Simulation summary

DFT-r2SCAN predicts that C<sub>4</sub>NZr<sub>5</sub> in R-3m, No. 166 has a total magnetic moment per formula unit of 0.00 μB.
r2SCAN+rVV10 gives Ba<sub>3</sub>SnTe<sub>5</sub> (barium tin telluride) in I4/mcm, No. 140 a total magnetic moment per formula unit of 0.00 μB.
r2SCAN+rVV10 gives NbCoCu in Imma (remark: another spin order may be lower) a total magnetic moment per formula unit of 2.21 μB.
DFT-r2SCAN predicts that the Hf-Ni-Pd-Al compound Hf<sub>3</sub>NiPd<sub>2</sub>Al<sub>3</sub> in P-62m, No. 189 has a total magnetic moment per formula unit of 0.00 μB.
r2SCAN0 gives AlSnF<sub>5</sub> (aluminum tin fluoride) in P2<sub>1</sub>2<sub>1</sub>2<sub>1</sub>, No. 19 a total magnetic moment per formula unit of 0.00 μB.
DFT-r2SCAN gives Ca4(CN2)N2 in Pnma a total magnetic moment per formula unit of 0.00 μB.
DFT-r2SCAN predicts that BiMoO<sub>4</sub> (bismuth molybdenum oxide) in Pnna, No. 52 (remark: the magnetic order is undecided) has a total magnetic moment per formula unit of 0.91 μB.
r2SCANh predicts that Al<sub>3</sub>Cu<sub>4</sub>GaO<sub>32</sub>S<sub>8</sub> in C2/m, No. 12 has a total magnetic moment per formula unit of 0.00 μB.